First-principles data

orthorhombic Cs2SnBrI3 (Immm) / GGA-PBEsol / unit cell volume: 671.2 Å³ / number of formula units Z: 2
monoclinic Cs2Mg(SCN)4·2H2O (C2/c) / r²SCAN+rVV10 / unit cell volume (Z = 4): 1436 Å³
rhombohedral Li2Ca4HgCd (R-3m) / GGA-PBE / unit cell volume (hexagonal axes): 657.7 Å³ / number of formula units Z: 3
Ca4AuN2 (Cmcm) / r²SCAN / unit cell volume: 566.2 Å³ / number of atoms in the cell: 28
orthorhombic NbPdSi (Pnma) / HSE / unit cell volume (12 atoms): 179.1 Å³
rhombohedral Al3Ga2P3Sb2 (R3m) / GGA-PBE / unit cell volume (hexagonal axes, 30 atoms): 729.4 Å³ / volume per atom: 24.31 Å³
orthorhombic Na3TaSe2S2 (Fmm2) / r²SCAN+D3(BJ)-ATM / unit cell volume: 939.3 Å³ / number of atoms in the cell: 32
2H delafossite CuGaO2 / GGA-PBEsol / unit cell volume (8 atoms): 87.07 Å³